First-principles data

At the r2SCAN+rVV10 with HSE06 band edges level, a missing Ta atom (v$_{Ta}$) in triclinic TaTe$_4$I (#2) (in equilibrium with the phases into which the crystal would decompose) (remark: further charges may be stable) shows a ΔE$_f$(q = +3) with the Fermi energy at the VBM of 1.48 eV, a ΔE$_f$(q = +1) with the Fermi energy at the VBM of 1.78 eV, a ΔE$_f$(q = 0) with the Fermi energy at the VBM of 2.17 eV and a ΔE$_f$(q = -1) with the Fermi energy at the VBM of 2.26 eV.